Computed values

We ran r²SCAN+U on K$_2$Mn$_7$Fe$_4$O$_{20}$(OH)$_2$ (Cm) and found that its volume of the unit cell is 756.3 Å³ and its number of atoms in the cell is 74.
We ran r2SCAN meta-GGA on Mo$_7$Cu (I4/mmm) and found that its volume of the unit cell (16 atoms) is 245.1 Å³.
When Pb$_3$Cd$_2$S$_2$Se$_3$ (R3m) is calculated with LC-ωPBE, the volume of the unit cell (hexagonal axes) is 746.5 Å³ and the number of atoms in the cell is 30.
We ran DFT (PBE) on lithium hydroselenide (LiHSe) (P6$_3$/m) and found that its volume of the unit cell (18 atoms) is 376.7 Å³.